DFT results

At the r²SCAN level, ZrTi3Zn (Cmcm, orthorhombic) shows a distance to the convex hull of 48 meV atom⁻¹, a cohesive energy of the solid of 4.32 eV/atom, a DOS(EF) of 0.87 per eV per atom, a γ_band of 10.30 mJ/(mol K²) and a ρ of 5.58 g/cm³.
According to r2SCAN+U, Ca2TiNbO6 (P2_1/m, monoclinic) has a lattice vibrational entropy at 50 K of 7 J/(mol K), a lattice vibrational entropy at 100 K of 38 J/(mol K), a lattice vibrational entropy at 200 K of 119 J/(mol K), a lattice vibrational entropy at 298 K of 190 J/(mol K), a lattice vibrational entropy at 600 K of 343 J/(mol K) and a lattice vibrational entropy at 1000 K of 465 J/(mol K).